First-principles data

hexagonal TaPdGe (space group P-62m, No. 189) by MACE-MPA-0 (machine-learned potential) → cell volume V 143.3 Å³, number of atoms in the cell 9
trigonal In<sub>2</sub>AlN<sub>2</sub>As (space group P3m1, No. 156) by PET-OMat-S (machine-learned potential) → cell volume V 213.6 Å³, number of formula units Z 2
orthorhombic K<sub>3</sub>GaAs<sub>2</sub> (space group Ibam, No. 72) by rev-vdW-DF2 → cell volume V 753.6 Å³, number of atoms in the cell 24
tetragonal Al<sub>3</sub>GaP<sub>2</sub>N<sub>2</sub> (space group I4/mmm, No. 139) by GAM → cell volume V 201.0 Å³, number of formula units Z 2
tetragonal Sr<sub>2</sub>ScAg<sub>4</sub>Ge<sub>3</sub> (space group P-4m2, No. 115) by r2SCAN meta-GGA → cell volume V (10 atoms) 223.2 Å³
BaCu2O3 (space group P2/m) by r2SCAN meta-GGA → cell volume V 89.67 Å³, number of atoms in the cell 6
monoclinic Y<sub>11</sub>AgNb<sub>3</sub>IO<sub>28</sub> (space group P2, No. 3) by HSE06 hybrid DFT → cell volume V (44 atoms) 588.3 Å³
chalcopyrite lithium gallium telluride (space group I-42d, No. 122) by SevenNet-0 (machine-learned potential) → cell volume V 492.7 Å³, number of atoms in the cell 16, volume per atom 30.79 Å³
TaIrCo (space group P63/mmc) by PET-OMat-S (machine-learned potential) → cell volume V (6 atoms) 84.49 Å³, volume per atom 14.08 Å³
tetragonal SiPdGe (space group P4/nmm, No. 129) by PET-OMAD-S (machine-learned potential) → cell volume V 95.98 Å³, number of formula units Z 2
monoclinic SrCoNiP<sub>2</sub> (space group C2, No. 5) by DFT (PBEsol) → cell volume V 482.4 Å³, number of atoms in the cell 30, volume per atom 16.08 Å³
AgSn7Ge16O48 (space group C2) by r2SCAN meta-GGA → cell volume V 1907 Å³, number of formula units Z 2
FeRhAl2 (space group P4/mmm) by r2SCAN meta-GGA → cell volume V (Z = 1) 49.31 Å³, volume per atom 12.33 Å³
trigonal NbW<sub>2</sub> (space group P-3m1, No. 164) by r2SCAN+SOC → cell volume V 98.81 Å³, number of atoms in the cell 6
tetragonal MgSc<sub>2</sub>Pd<sub>3</sub> (space group P4/mmm, No. 123) by MS-PBEl → cell volume V 104.4 Å³, number of atoms in the cell 6
trigonal Ga<sub>6</sub>P<sub>3</sub>AsSb<sub>2</sub> (space group P3m1, No. 156) by r2SCAN meta-GGA → cell volume V 281.2 Å³, number of atoms in the cell 12